We ran DFT-r2SCAN on HoCo2Si2 (I4/mmm) and found that its phonon energy at 50% accumulation of the 77 K electrical resistivity is 14 meV.

When TaTiC2 (R-3m) is calculated with PBEsol with spin–orbit coupling, the phonon energy at 50% accumulation of the 77 K electrical resistivity is 18 meV.